Simulation summary

Task: estimate the PET-OMat-S (machine-learned potential) result for Ti6In2N (space group P-3m1).
Answer: cell volume 147.5 Å³ and number of atoms in the cell 9

Task: estimate the HSE06+D3 result for Tl2HgSnSe4 (space group I-42m, No. 121).
Answer: unit cell volume (16 atoms) 426.1 Å³

Task: estimate the PBEsol result for Ge2Si (space group I4_1/amd, No. 141).
Answer: unit cell volume (12 atoms) 263.0 Å³

Task: estimate the r²SCAN result for AlCoSe3 (space group Cmc2_1, No. 36).
Answer: unit cell volume 375.3 Å³ and number of formula units Z 4

Task: estimate the r²SCAN result for Mg3SnSe4 (space group I-42m).
Answer: volume of the conventional unit cell (Z = 2) 463.4 Å³ and volume per atom 28.96 Å³

Task: estimate the PBEsol result for MoN (space group Pnma).
Answer: unit cell volume 78.59 Å³ and number of formula units Z 4

Q: What does LDA give for SnGe2N4 (space group P2_1/m, No. 11)?
A: The cell volume V is 184.5 Å³, the number of formula units Z is 2 and the volume per atom is 13.18 Å³.

Q: What does SevenNet-l3i5 (machine-learned potential) give for SnHf3O8 (space group C2/m, No. 12)?
A: The cell volume (24 atoms) is 305.0 Å³.

Task: estimate the PBE+D3 result for NaBa2Cu3S5 (space group C2/m).
Answer: cell volume (44 atoms) 905.5 Å³ and volume per atom 20.58 Å³

Q: What does PBEsol give for KBiN2 (space group Fd-3m, No. 227)?
A: The unit cell volume is 868.7 Å³ and the number of atoms in the cell is 32.

Q: What does CHGNet 0.3.0 (machine-learned potential) give for alpha-cristobalite SiO2 (space group P4_12_12, No. 92)?
A: The cell volume (12 atoms) is 186.5 Å³.

Task: estimate the r²SCAN result for CuRuCo4Ni4 (space group P2/m).
Answer: conventional cell volume 110.8 Å³ and number of formula units Z 1

Q: What does PET-OMAD-S (machine-learned potential) give for LaPdP (space group P6_3/mmc, No. 194)?
A: The unit-cell volume (6 atoms) is 122.3 Å³.

Task: estimate the PBE result for cubic LaTiO3 (space group Pm-3m).
Answer: unit cell volume (Z = 1) 61.81 Å³ and volume per atom 12.36 Å³

Task: estimate the r²SCAN result for MgIr2Ga3 (space group Cmmm, No. 65).
Answer: unit cell volume (Z = 2) 213.1 Å³ and volume per atom 17.76 Å³

Task: estimate the vdW-DF-cx result for LiSbTeO6 (space group R3, No. 146).
Answer: unit cell volume (hexagonal axes, Z = 3) 352.4 Å³

Q: What does r²SCAN give for Al5WCo4 (space group P4/mmm, No. 123)?
A: The unit cell volume is 120.4 Å³, the number of formula units Z is 1 and the volume per atom is 12.04 Å³.

Task: estimate the PBEsol result for ordered Sc0.5Al0.5N (space group P-3m1, No. 164).
Answer: volume of the unit cell (12 atoms) 116.7 Å³

Task: estimate the r²SCAN result for Ru2CuAl3 (space group Cmmm, No. 65).
Answer: unit cell volume (12 atoms) 157.3 Å³ and volume per atom 13.11 Å³

Task: estimate the EAM (force field) result for CoAg (space group Pmma, No. 51).
Answer: unit cell volume (4 atoms) 57.07 Å³

Q: What does r²SCAN give for Ru3Pt2Ni (space group C2/m, No. 12)?
A: The cell volume (Z = 2) is 164.0 Å³ and the volume per atom is 13.66 Å³.

Q: What does r2SCAN+rVV10 give for orthorhombic AgInS2?
A: The unit-cell volume (16 atoms) is 388.3 Å³.

Q: What does r²SCAN give for MgNi2O3 (space group C2/m, No. 12)?
A: The unit cell volume is 219.7 Å³ and the number of formula units Z is 4.

Q: What does HSE06+D3 give for CuHgTeBr (space group Pmma)?
A: The unit cell volume is 447.0 Å³ and the number of formula units Z is 4.

Q: What does MACE-MPA-0 (machine-learned potential) give for ordered NbAs0.5P1.5 (space group Cm, No. 8)?
A: The unit cell volume is 197.3 Å³, the number of atoms in the cell is 12 and the volume per atom is 16.44 Å³.

Task: estimate the PBEsol result for BaB6 (space group Pm-3m, No. 221).
Answer: cell volume 76.56 Å³ and number of atoms in the cell 7

Task: estimate the SevenNet-l3i5 (machine-learned potential) result for W2Rh (space group Fd-3m, No. 227).
Answer: unit cell volume 393.7 Å³, number of formula units Z 8 and volume per atom 16.40 Å³

Q: What does PBE give for ScInGaN3 (space group C2/c, No. 15)?
A: The unit cell volume is 276.2 Å³ and the number of atoms in the cell is 24.

Task: estimate the PBE result for YNdO3 (space group P3m1, No. 156).
Answer: cell volume V 72.76 Å³ and number of atoms in the cell 5

Q: What does PBE give for HfTi (space group Pm-3m)?
A: The volume of the conventional unit cell (2 atoms) is 39.46 Å³.

Q: What does r2SCAN+rVV10 give for Zr2Sb2S7 (space group Imm2, No. 44)?
A: The unit-cell volume is 563.6 Å³ and the number of atoms in the cell is 22.

Q: What does PBE give for Re2B (space group Pnma)?
A: The cell volume V (12 atoms) is 142.4 Å³.